| formula | space group | theory | result |
|---|---|---|---|
| NaW2O6 | P4/m | r²SCAN | conventional cell volume (Z = 5) 572.0 Å³ |
| Pb3CdSnTe5 | Cm | HSE06 | conventional cell volume (Z = 2) 653.7 Å³ |
| InSnSe | R-3m | rev-vdW-DF2 | conventional cell volume (hexagonal axes, 18 atoms) 583.1 Å³ |
| ScNbO4 | P21/c | HSE06 | conventional cell volume (24 atoms) 279.8 Å³; volume per atom 11.66 Å³ |
| UPSe | P4/nmm | r²SCAN | conventional cell volume 129.3 Å³; number of formula units Z 2 |
| CdAt2 | P42/nmc | HSE06+D3 | conventional cell volume (6 atoms) 271.8 Å³ |
| HgZnTe2 | R-3m | r²SCAN | conventional cell volume (hexagonal axes, 12 atoms) 311.1 Å³ |
| Sr4Ni2Pt6Si3Ge5 | Fmm2 | r²SCAN | conventional cell volume (80 atoms) 1497 Å³ |
| Sc2ZrPd4Ge4 | Immm | r²SCAN | conventional cell volume 374.0 Å³; number of formula units Z 2 |
| RbCuHfTe3 | P21/m | HSE06 | conventional cell volume (12 atoms) 387.8 Å³ |
| Y2Ni2Al | Immm | MACE-MPA-0 (machine-learned potential) | conventional cell volume 191.1 Å³; number of atoms in the cell 10; volume per atom 19.11 Å³ |
| ZrMoS5 | I4mm | PBE | conventional cell volume (Z = 2) 500.8 Å³; volume per atom 35.77 Å³ |
| ZrTaGaC | P-3m1 | OFR2 | conventional cell volume (8 atoms) 122.6 Å³ |
| YTa2Si2C | P4/mmm | SCAN+rVV10 | conventional cell volume 99.08 Å³; number of formula units Z 1; volume per atom 16.51 Å³ |
| alpha-rhombohedral B | - | r²SCAN | conventional cell volume (hexagonal axes) 260.3 Å³; number of atoms in the cell 36; volume per atom 7.230 Å³ |
| melilite-type Ba2CdGe2O7 | - | PET-MAD-S 1.6 (machine-learned potential) | conventional cell volume 414.6 Å³; number of atoms in the cell 24; volume per atom 17.28 Å³ |